Computed values

compound, space group, system, method, remark, result
tetragonal francium potassium chromium oxide (FrK2CrO4), I-42m, "(100) face, 6.4 Å film", DFT (r2SCAN), -, max. atomic spin moment ms 0.787 μ_B
rhombohedral zinc chromium fluoride (ZnCrF6), R-3, -2.4% uniaxial strain along [0001], DFT (PBEsol), -, max. atomic spin moment ms 1.710 μ_B; elastic strain energy 1.415 meV per atom; uniaxial stress σ (positive in tension) -1.502 GPa
rhombohedral lanthanum indium iron oxide (La2InFeO6), R-3, -, r2SCAN+rVV10, not the ground state, max. atomic spin moment ms 4.047 μ_B
tetragonal lithium ruthenium bromide (LiRuBr4), I-4, -, hybrid DFT (HSE06), "doubtful: a missing or small moment may come from starting with too little spin, or none", max. atomic spin moment ms 0.767 μ_B
tetragonal strontium cobalt rhenium oxide (Sr2CoReO6), I4/m, -, DFT (r2SCAN), doubtful, max. atomic spin moment ms 2.651 μ_B
Co2Pt intermetallic, -, "(001) film, about 11 Å thick, with Rh for the outermost Co", DFT (PBEsol), -, max. atomic spin moment ms 1.858 μ_B
monoclinic manganese tantalum oxide (Mn2Ta2O7), C2/m, "(010) face, 8.9 Å film", r2SCAN+rVV10, not the ground state, max. atomic spin moment ms 4.327 μ_B
VPt2Al4, R-3m, +3% uniaxial strain along [1-100], HISS, not the ground state; doubtful: the result may have an error that comes from the set-up or the analysis, max. atomic spin moment ms 2.548 μ_B
B2 ScCo, -, "(110) face, 10.9 Å film", HSE03, -, max. atomic spin moment ms 1.635 μ_B
tetragonal magnesium manganese selenide (MgMnSe2), P-4m2, -, WC, -, max. atomic spin moment ms 4.225 μ_B
BaGdO6I, P312, -, DFT (r2SCAN), -, max. atomic spin moment ms 6.745 μ_B
tetragonal CeCuOS, P4/nmm, -, hybrid DFT (HSE06), -, max. atomic spin moment ms 0.920 μ_B
defect chalcopyrite CoGa2S4, -, spins parallel, PBEsol+SOC, -, max. atomic spin moment ms 2.120 μ_B; max. abs. orbital moment on a single atom 0.144 μ_B
tetragonal magnesium mercury manganese telluride (MgHg2MnTe4), P-4m2, -, hybrid DFT (HSE06), not the ground state, max. atomic spin moment ms 4.658 μ_B
MgMn2O4, Fddd, -, PBEsol+SOC, -, max. atomic spin moment ms 3.497 μ_B; max. abs. orbital moment on a single atom 0.002 μ_B
orthorhombic manganese tin sulfide (Mn2SnS4), Cmmm, +2.25% shear strain between [010] and [100], OFR2, -, max. atomic spin moment ms 4.290 μ_B
monoclinic Ni2Ge3O8, C2/m, "(110) face, 4.9 Å film", vdW-DF2, -, max. atomic spin moment ms 1.574 μ_B
tetragonal Ba2CuSi2O7, P-421m, at 2 GPa, hybrid DFT (HSE06), -, max. atomic spin moment ms 0.782 μ_B
trigonal strontium iridium oxide (SrIr2O6), P-31m, +5.4% shear strain between [11-20] and [1-100], M06-SX, -, max. atomic spin moment ms 0.001 μ_B
rhombohedral scandium nickel bromide (Sc7NiBr12), R-3, "neutral vacant bromine site (site 2 of 2), 40-atom cell", DFT (r2SCAN), -, max. atomic spin moment ms 0.717 μ_B
orthorhombic magnesium vanadium oxide (MgVO3), Cmcm, -, AM05, -, max. atomic spin moment ms 0.998 μ_B
tetragonal WFePd6 intermetallic, P4/mmm, -, hybrid DFT (HSE06), -, max. atomic spin moment ms 3.722 μ_B
cubic rubidium manganese mercury chloride (Rb2MnHgCl6), Fm-3m, -, HISS, not the ground state, max. atomic spin moment ms 4.615 μ_B
tetragonal lithium uranium oxide (Li3UO4), I4/mmm, +1% uniaxial strain along [100], HISS, -, max. atomic spin moment ms 0.807 μ_B; elastic strain energy 0.659 meV per atom; uniaxial stress σ (positive in tension) 1.989 GPa